[r²SCAN with HSE06 band edges] AgGaSiS4 in I-4, No. 82, N_{S} defect (remark: further charges may be stable): emission width at 300 K (electron capture at charge 0) = 0.40 eV
[r²SCAN with HSE06 band edges] CdSiAsP in Cc, No. 9, O_{As} defect: emission width at 300 K (hole capture at charge -1) = 0.41 eV
[HSE06] cubic Y2O3 in Ia-3, No. 206, Ca_{Y} defect, 8a site at (0, 0, 0) (remark: further charges may be stable): emission width at 300 K (electron capture at charge 0) = 0.67 eV
[r²SCAN+rVV10 with HSE06 band edges] GeAsSe in C2/m, No. 12, I_{Se} defect (remark: further charges may be stable): emission width at 300 K (hole capture at charge 0) = 0.21 eV
[r²SCAN with HSE06 band edges] MgZn2O3 in Imm2, No. 44, Li_{Zn} defect (remark: further charges may be stable): emission width at 300 K (electron capture at charge 0) = 0.55 eV
[r²SCAN with HSE06 band edges] Li2Mg2(SO4)3 in Pbcn, No. 60, v_{Mg} defect: emission width at 300 K (electron capture at charge -1) = 0.99 eV
[r²SCAN+rVV10 with HSE06 band edges] orthorhombic SiP in Cmc2_1, No. 36, C_{P} defect, 4a site at (0, 0.11, 0.35): emission width at 300 K (electron capture at charge 0) = 0.22 eV
[r²SCAN with HSE06 band edges] BaIn2O4 in P2_1/m, No. 11, K_{Ba} defect (remark: further charges may be stable): emission width at 300 K (electron capture at charge 0) = 0.57 eV